DFT results

Formula  Space group  Theory  Result
Sn3ZnPd4Ca2  P-4m2, #115  DFT (r2SCAN)  E_hull 52 meV atom⁻¹; energy of cohesion 3.86 eV per atom; electronic DOS g(EF) 0.45 per eV per atom; γ_bare 10.7 mJ/(mol K²); density ρ 7.17 g cm⁻³; spin-orbit-corrected formation energy per atom -0.669 eV per atom
InNi2Y4Si4  C2/m, #12  DFT (r2SCAN)  E_hull 5 meV atom⁻¹; energy of cohesion 5.11 eV per atom; electronic DOS g(EF) 0.30 per eV per atom; γ_bare 7.8 mJ/(mol K²); density ρ 5.55 g cm⁻³
Rh5Gd  P6/mmm, #191  DFT (r2SCAN)  E_hull 70 meV atom⁻¹; energy of cohesion 5.51 eV per atom; electronic DOS g(EF) 1.16 per eV per atom; γ_bare 16.44 mJ/(mol K²); density ρ 11.11 g cm⁻³
ZrAg3S4  P-43m, #215  r2SCAN+rVV10  E_hull 223 meV atom⁻¹; energy of cohesion 4.01 eV per atom; electronic DOS g(EF) 0.76 per eV per atom; γ_bare 14.24 mJ/(mol K²); density ρ 4.09 g cm⁻³
NiCuZnAl  P4mm  DFT (r2SCAN)  E_hull 59 meV atom⁻¹; energy of cohesion 3.74 eV per atom; electronic DOS g(EF) 0.32 per eV per atom; γ_bare 3.04 mJ/(mol K²); density ρ 7.33 g cm⁻³
AuLa2Ge3  Fmmm, #69  DFT (r2SCAN)  E_hull 10 meV atom⁻¹; energy of cohesion 4.70 eV per atom; electronic DOS g(EF) 0.34 per eV per atom; γ_bare 4.80 mJ/(mol K²); density ρ 8.07 g cm⁻³; spin-orbit-corrected formation energy per atom -0.892 eV per atom
Cs2AuZnO  P21/m  r2SCAN+rVV10  E_hull 31 meV atom⁻¹; energy of cohesion 2.84 eV per atom; electronic DOS g(EF) 0.11 per eV per atom; γ_bare 1.25 mJ/(mol K²); density ρ 6.53 g cm⁻³; spin-orbit-corrected formation energy per atom -0.848 eV per atom
Al3CuPd2Zr3  P-62m, #189  DFT (r2SCAN)  E_hull 35 meV atom⁻¹; energy of cohesion 5.11 eV per atom; electronic DOS g(EF) 0.49 per eV per atom; γ_bare 10.44 mJ/(mol K²); density ρ 6.72 g cm⁻³
Zn6NiZr2  P-3m1, #164  DFT (r2SCAN)  E_hull 58 meV atom⁻¹; energy of cohesion 3.04 eV per atom; electronic DOS g(EF) 0.50 per eV per atom; γ_bare 10.71 mJ/(mol K²); density ρ 7.59 g cm⁻³
Ga3Ag4Mg  C2/m, #12  DFT (r2SCAN)  E_hull 61 meV atom⁻¹; energy of cohesion 2.72 eV per atom; electronic DOS g(EF) 0.28 per eV per atom; γ_bare 5.28 mJ/(mol K²); density ρ 8.03 g cm⁻³
ZnAuAg3  C2/m, #12  DFT (r2SCAN)  E_hull 22 meV atom⁻¹; energy of cohesion 2.78 eV per atom; electronic DOS g(EF) 0.25 per eV per atom; γ_bare 3.00 mJ/(mol K²); density ρ 11.66 g cm⁻³; spin-orbit-corrected formation energy per atom -0.080 eV per atom
InNbTi  C2/m, #12  DFT (r2SCAN)  E_hull 39 meV atom⁻¹; energy of cohesion 4.66 eV per atom; electronic DOS g(EF) 0.72 per eV per atom; γ_bare 5.10 mJ/(mol K²); density ρ 7.49 g cm⁻³